Computed values

## Ba2Mn3As2Te2 (space group P-4m2)
DFT-r2SCAN results
net moment: 5.00 μB/formula unit

## NdPS (space group Pnma, orthorhombic)
DFT-r2SCAN results
remark: 4f moments left out
net moment: 0.00 μB/formula unit

## MnTiO4 (space group Cmmm, orthorhombic)
LAK results
net moment: 0.00 μB/formula unit

## PtPdNi2 (space group R3m, rhombohedral)
DFT-r2SCAN results
remark: another spin order may be lower
net moment: 2.10 μB/formula unit